DFT results

According to r2SCAN+rVV10, strontium palladium antimonide (SrPdSb3) [Pbcm] has an energy above hull of 63 meV/atom, a cohesive energy of 3.58 eV/atom, a states at Fermi level of 0.44 per eV per atom, an unenhanced Sommerfeld coefficient of 5.20 mJ/(mol K²), a density of 7.00 g/cm³ and a formation energy with spin-orbit coupling of -0.621 eV/atom.
At the DFT-r2SCAN level, scandium nickel boride (ScNiB3) [Cmcm] shows an energy above hull of 64 meV/atom, a cohesive energy of 6.05 eV/atom, a states at Fermi level of 0.19 per eV per atom, an unenhanced Sommerfeld coefficient of 2.20 mJ/(mol K²) and a density of 4.94 g/cm³.
At the DFT-r2SCAN level, the Sc-Zr-Ir compound Sc5ZrIr4 [P4/mmm] shows an energy above hull of 68 meV/atom, a cohesive energy of 6.32 eV/atom, a states at Fermi level of 0.54 per eV per atom, an unenhanced Sommerfeld coefficient of 12.8 mJ/(mol K²), a density of 10.02 g/cm³ and a formation energy with spin-orbit coupling of -0.874 eV/atom.
At the DFT-r2SCAN level, the Sr-Pd compound Sr3Pd [Pnma] shows an energy above hull of 13 meV/atom, a cohesive energy of 2.72 eV/atom, a states at Fermi level of 0.57 per eV per atom, an unenhanced Sommerfeld coefficient of 5.32 mJ/(mol K²) and a density of 3.89 g/cm³.